Simulation summary

crystal, space group, case, theory, remark, result
cubic barium bismuthate, #225, electrons, HSE06 with spin–orbit coupling, -, highest power factor over relaxation time (300 K) 8.1 ×10¹⁰ W/(m K² s); highest power factor over relaxation time (600 K) 22 ×10¹⁰ W/(m K² s); highest power factor over relaxation time (900 K) 37 ×10¹⁰ W/(m K² s)
Zr5Si3 deposited on InAs (001), -, -, r2SCAN with HSE06 band edges, this method failed a lab check: a barrier's change between two contacts on one III–V crystal; this method failed a lab check: a barrier's change between two nitrides or other such compounds on Si or Ge, electron barrier -0.24 eV; hole barrier 0.49 eV
tetragonal GeNbTe, #129, -, r2SCAN+rVV10, -, absorption of a small sphere in water (400 to 700 nm) 9.4 μm²/μm³; absorption of a small sphere in water (700 to 1350 nm) 5.6 μm²/μm³
ZrTiO4, P2/c, -, r2SCAN+U, -, volume 10.6 Å³/atom
TaMnAl2, P4mm, -, r²SCAN, -, quadrupole coupling size (Mn) 14.9 MHz; highest NQR line (Mn) 4.46 MHz
tetragonal Ti2Pt2GaBi, #122, -, r²SCAN, -, volume 19.4 Å³/atom
HP-potassium triborate, #15, holes, HSE06 with spin–orbit coupling, "The holes are so heavy that they may hop rather than move in bands, which the calculation assumes", highest power factor over relaxation time (300 K) 7.6 ×10¹⁰ W/(m K² s); highest power factor over relaxation time (600 K) 8.8 ×10¹⁰ W/(m K² s); highest power factor over relaxation time (900 K) 8.5 ×10¹⁰ W/(m K² s)
C3H9ClSi, P21/m, at 4 GPa, LDA, -, hole mass (harmonic mean over directions) 1.425 m_e
hexagonal Rb3GdSc2O6, #193, -, "r2SCAN+U, at the ground state's structure", -, estimated depth of Ce³⁺'s 5d level below the conduction band 0.36 eV
triclinic Y3SbO7, #2, -, r²SCAN, -, mean electron mass 0.67 m_e
orthorhombic SrMg2In, #63, -, r²SCAN, -, colour CIELAB (L*) 81; colour CIELAB (a*) 0.00; colour CIELAB (b*) 2; colour CIELAB (C*) 2
vertical MoTeSe/WSeTe heterostructure of monolayers, -, -, r2SCAN+rVV10 with HSE06 band edges, this method failed a lab check: barrier for holes, hole barrier from the lower sheet into the upper 1.015 eV